Computed values

formula & space group & system & theory & result \\
\hline
Sc$_5$Ru$_4$Ge & P4/mmm & - & DFT-r2SCAN & states at the Fermi level per eV per atom of its element (Sc 3d) 0.41; states at the Fermi level per eV per atom of its element (Ru 4d) 0.39; states at the Fermi level per eV per atom of its element (Ge 4s) 0.028; states at the Fermi level per eV per atom of its element (Ge 4p) 0.34 \\
lithium trihydrogen selenite & Pc & electron carriers & r²SCAN+SOC & Seebeck coefficient at 600 K (doping 1e+18 per cm³) -712 μV/K; Seebeck coefficient at 600 K (doping 1e+19 per cm³) -514 μV/K; Seebeck coefficient at 600 K (doping 1e+20 per cm³) -318 μV/K; Seebeck coefficient at 600 K (doping 1e+21 per cm³) -135 μV/K \\
Ti2FeCo3Sn2 & Pn-3m & - & DFT-r2SCAN & shear modulus 93 GPa; Young's modulus 233 GPa \\
RuRh & P$\bar{6}$m2 & - & DFT-r2SCAN & nearest neighbours (Ru–Rh) 2.66 Å \\
Ta$_3$W$_{13}$ & Amm2 & -1% uniaxial strain along [010] & DFT-r2SCAN & lattice constant a 6.403 Å; lattice constant b 8.943 Å; lattice constant c 9.071 Å; density 18.75 g/cm³; mean distance to the nearest neighbour 2.742 Å; shortest distance from W to its first shell of neighbours 2.729 Å \\
Ag8Ge & I4/mmm & - & optB88-vdW & density of states within about 0.4 eV of the Fermi level 0.277 states/eV per atom \\
NaLi$_2$LaAs$_2$ & P$\bar{3}$m1 & - & DFT-r2SCAN & energy of formation -1.13 eV per atom \\
Ca$_7$Ge$_3$N$_2$ & C2/m & - & DFT-r2SCAN & bulk modulus 52 GPa \\
O6 Os1 Rb1 Ru1 & Imma & 189Os Mössbauer spectrum & DFT-r2SCAN & isomer shift against a source of ¹⁸⁹Ir (Os) -1.09 mm/s \\
In2O3 & Pbcn & electrons & HSE06+SOC & highest power factor over relaxation time (300 K) 1.8 ×10¹⁰ W/(m K² s); highest power factor over relaxation time (600 K) 5.0 ×10¹⁰ W/(m K² s); highest power factor over relaxation time (900 K) 9.1 ×10¹⁰ W/(m K² s) \\
Ta$_2$Nb$_3$Ru$_2$ & C2/m & - & DFT-r2SCAN & reflectance (450 nm) 60 %; reflectance (550 nm) 61 %; reflectance (633 nm) 64 %; reflectance (650 nm) 64 % \\
HfSnO4 & C2/m & - & r²SCAN+D3(BJ) & calculated smallest direct gap 3.136 eV \\
Pb$_7$SSe$_5$Te & R3m & -1.5% uniaxial strain along [0001] & DFT-r2SCAN & energy relative to the unstrained cell 0.997 meV/atom; uniaxial stress, positive in tension -0.697 GPa \\
RhTi$_2$Se$_6$ & C2/m & - & r²SCAN+rVV10 & energy of formation -1.01 eV per atom \\
V$_2$MoS$_2$Se$_4$ & P3m1 & - & vdW-DF-cx & net moment 0.20 μB per atom \\
CrPaGe2O8 & I-4m2 & - & r²SCAN+U & Curie Weiss temperature 0.68 K \\